Computed values

r2SCAN gives SrRh$_2$SiGe [Fmm2, No. 42] (I4mm-type ordering) a cell volume per atom of 18.5 Å³ per atom. r2SCAN shifted to the HSE06 gap predicts that SrAl2TeO6 [C2/c] has a n$_∞$ of 1.80, a high-frequency dielectric constant of 3.24, an index of refraction at 589 nm of 1.83, a Δn (long-wavelength limit) of 0.094, a double refraction for 589 nm light of 0.101 and an Abbe's number of 36. r2SCAN predicts that Ca$_2$Rh$_2$As [Fdd2, No. 43] has a reflectance at a wavelength of 450 nm of 45 %, a reflectance at a wavelength of 550 nm of 43 %, a reflectance at a wavelength of 633 nm of 47 % and a reflectance at a wavelength of 650 nm of 47 %. r2SCAN gives CaCu$_2$GeSi [I4mm, No. 107] a mean atoms-in-molecules (AIM) basin volume for Ca of 13.2 Å3, a mean atoms-in-molecules (AIM) basin volume for Cu of 15.0 Å3, a mean atoms-in-molecules (AIM) basin volume for Ge of 21.2 Å3 and a mean atoms-in-molecules (AIM) basin volume for Si of 18.7 Å3. r2SCAN predicts that Ca$_6$Pb$_2$N [Fm-3m, No. 225] has a number of interstitial electrons per formula unit of 0.51. r2SCAN+rVV10 with HSE06 band edges predicts that Ia-3 Gd2O3(110) on I-42d CuAlSe2(110) (remark: 4f levels left out) has a valence band discontinuity ΔE$_v$ (positive if higher in Gd$_2$O$_3$) of -2.80 eV and a conduction band discontinuity ΔE$_c$ (positive if higher in Gd$_2$O$_3$) of 0.285 eV. r2SCAN+rVV10 gives P63/mmc Sm(0001) on I4122 CdAs2(100) a shortest nearest-neighbour distance across the interface of 2.76 angstrom and an interface dipole barrier of -0.62 eV. r2SCAN+rVV10 shifted to the HSE06 gap gives SrGeSe$_2$ [C2/c, No. 15] a refractive index at 589 nm nearly normal to the bc plane of 3.12, a refractive index at 589 nm for light polarized along b of 3.34 and a refractive index (589 nm, 8° from c) of 3.34.